Simulation summary

Zn₄AgLa₅(105) (space group P4/mmm), Zn4AgLa5-terminated, with Zn4AgLa5 beneath by r2SCAN → specific surface energy 0.86 J m-2
Ga₅Mn₂, (100) film, thickness of about 9 Å, with substitution of the outermost Ga by In by PBEsol → magnetic moment 0.68 Bohr magnetons per atom
BiSb3S3 (space group R-3m), +2% biaxial strain in the (0001) plane by rVV10 → density of states N(E) averaged over approximately EF ± 0.4 eV 0.135 states/eV per atom, total energy per atom referenced to zero strain 5.784 meV per atom, mean biaxial stress (tension positive) 1.626 GPa
YLu2TaO7 (space group Cmcm), +1.5% biaxial strain in the (001) plane by r2SCAN → hole eff. mass (directional harmonic avg.) 1.590 m₀, total energy per atom referenced to zero strain 5.200 meV per atom, mean biaxial stress (tension positive) 4.721 GPa
scheelite-type potassium pertechnetate, F on the O site (F_O) by r2SCAN with HSE06 band edges → number of unpaired electrons per defect of charge +1 0.00, number of unpaired electrons per defect of charge 0 1
PdMg₅Y (space group Cmcm) by r2SCAN → principal EFG component Vzz at the Y site 6.14 ×10²¹ V/m², electric field gradient asymmetry η at the yttrium nucleus 0.34, principal EFG component Vzz at the Pd site 6.21 ×10²¹ V/m², electric field gradient asymmetry η at the palladium nucleus 0.07, magnitude of CQ(Pd) 99.1 MHz, highest NQR transition frequency for Pd 29.7 MHz
Ir₉Co₂Fe (space group P4/mmm) by r2SCAN → formation energy 0.00 eV/atom
amorphous Ta₂O₅–Ga₂O₃–TiO₂–Nb₂O₅ (50 mol% Ta₂O₅, 16.4 mol% Ga₂O₃, 27.6 mol% TiO₂, 6 mol% Nb₂O₅) by r2SCAN+rVV10 (remark: a learned potential made the glass; this method failed its lab check; its conductivities tend to be low) → κAF(300 K) 0.753 W m⁻¹ K⁻¹, thermal diffusivity at 300 K 0.328 mm²/s
Mn₅CuSe₈ (space group F-43m) by r2SCAN + SOC → spin magnetization 0.78 T
Bi₂ZnBa₂ (space group Ibam), Zn antisite on the Ba site (Zn_Ba) by HSE06 → (2−/0) defect level above the top of the valence band 0.30 eV, (2−/0) defect level below the bottom of the conduction band 0.26 eV
GaSr₂BaO₄F (space group I4/mcm), electrons by r2SCAN + SOC → highest power factor normalised by the relaxation time at 300 K 2.6 ×10¹⁰ W/(m K² s), highest power factor normalised by the relaxation time at 600 K 7.2 ×10¹⁰ W/(m K² s), highest power factor normalised by the relaxation time at 900 K 13 ×10¹⁰ W/(m K² s)
ordered Cs₀.₅K₀.₅AuCl₄ (space group C2), SL with (m, n) = (1, 1) by PET-OMAD-S+D3(BJ) (machine-learned potential) → isotropic shear modulus μ (Hill approximation) 5.23 GPa, Young's modulus (Voigt–Reuss–Hill average) 14.03 GPa, highest Gamma-point phonon wavenumber of the calculated cell 358.8 cm⁻¹, VRH Poisson's ratio 0.341, isotropic aggregate VP 2.228 km s⁻¹, isotropic aggregate VS 1.094 km s⁻¹
Se₂S (space group P2₁), electrons by HSE06 + SOC → highest power factor normalised by the relaxation time at 300 K 23 ×10¹⁰ W/(m K² s), highest power factor normalised by the relaxation time at 600 K 51 ×10¹⁰ W/(m K² s), highest power factor normalised by the relaxation time at 900 K 74 ×10¹⁰ W/(m K² s)
AgC₅O₃NH₄S (space group C2) by r2SCAN+rVV10 → formation energy -0.33 eV/atom
K₂FrH₃ (space group P-3m1) by r2SCAN+rVV10 → ΔE_hull 19 meV per atom, volumetric mass density 3.30 g/cc, SOC-corrected formation energy -0.265 eV/atom
CaFe4As12 (space group Im-3) by r2SCAN → maximum atomic magnetic moment μ_max 1.16 μB, magnetisation μ0M 0.08 T, absolute spin polarisation at the Fermi level 90 %, energy of the lowest non-ferromagnetic order relative to the ferromagnetic state 7 meV per magnetic atom
PbCs₄O₃(001) (space group P2₁), O-terminated, with Cs beneath, from the bulk band edges by HSE06 → VBM depth below vacuum 2.84 eV
KRb3Tl2I6 (space group C2) by PBEsol (remark: doubtful) → hole eff. mass (directional harmonic avg.) 0.937 m₀
LaAcO₄ (space group Cm) by r2SCAN shifted to the HSE06 gap → index of refraction at 589 nm for light polarized 46° from the c-axis 1.93, index of refraction for b-polarized light (589 nm) 1.93, principal refractive index at 589 nm (39° from a) 2.02
Fe₃CrB₃ (space group Pnma), u: 6.6, j: 0.76, double counting: fixed, bands: pbesol, kelvin: 600 by PBEsol+DMFT at 600 K with U = 6.6 eV, J = 0.76 eV and a fixed double counting → DMFT magnetic-ion character of the band-edge states (lesser of the two edge values, 0 if there is no gap or a broad band defines it) 0.00 %
Ru₄ZrMg (space group F-43m), under biaxial strain of +3% in the (001) plane by r2SCAN → density of states N(E) averaged over approximately EF ± 0.2 eV 1.042 states/eV per atom, total energy per atom referenced to zero strain 11.96 meV per atom, mean biaxial stress (tension positive) 4.248 GPa
SrPdTeO6 (space group P312), (11-22) surface, ending in O over 2 O by r2SCAN → specific surface energy 1.21 J m-2
double perovskite SFMO (space group I4/m) by r2SCAN+U → ΔE_hull 10 meV per atom, volumetric mass density 5.68 g/cc; vs expt.: density = 5714 kg/m³ (tetragonal double perovskite)
Al₂Mg₂LiPTe₄ (space group P2₁) by HSEsol → V/N 28.3 Å3/atom
CaC2-type barium peroxide, gap: own, wavelength: 589, thickness: 500 by r2SCAN with independent particles and r2SCANh's gap → polarization-dependent absorption edge shift 0.08 eV, abs. coeff. (589 nm) 0.00 per μm, theoretical maximum solar cell efficiency for a film 500 nm thick 0.0 %, high-frequency dielectric constant ε∞ in the independent-particle approximation 3.35, Abbe's number 46.0
SnO2-terminated cubic perovskite-structured BaSnO₃(001) with an Ir(001) overlayer by r2SCAN+rVV10 with HSE06 band edges → ΦBn 0.74 eV
ScDySb (space group P4/nmm) by r2SCAN+rVV10 → bulk modulus B 77 GPa
Ba3Sr7In4 (space group C2/m) by r2SCAN → spin polarisation P(EF) -81 %
AlY₂ (space group Cmcm) by r2SCAN → absorptive part of the interband relative permittivity at 0.5 eV 27, absorptive part of the interband relative permittivity at 0.75 eV 35, absorptive part of the interband relative permittivity at 1 eV 26, absorptive part of the interband relative permittivity at 1.25 eV 24, absorptive part of the interband relative permittivity at 1.5 eV 23, absorptive part of the interband relative permittivity at 2 eV 24
BiKO₂(010) (space group C2/c), K-terminated, with Bi beneath by r2SCAN → specific surface energy 0.20 J m-2
TiCoCuGa (space group F-43m) by r2SCAN → electron occupation of the 3d subshell per titanium atom 3.0, barycentre of the filled part of the Ti 3d band referenced to the Fermi energy -2.27 eV, electron occupation of the 3d subshell per cobalt atom 7.8, barycentre of the filled part of the Co 3d band referenced to the Fermi energy -2.41 eV, electron occupation of the 3d subshell per copper atom 9.6, barycentre of the filled part of the Cu 3d band referenced to the Fermi energy -3.92 eV
ordered Ga₀.₈Al₀.₂Sb (space group Cm), -0.75% axial strain in the [0001] direction by r2SCAN → calculated direct band gap 0.467 eV; vs expt.: Ga0.8Al0.2Sb (alloy, F-43m): band gap = 0.94 eV (300 K, cast ingot, p-type 8.6e17 to 2.8e18 cm-3, optical)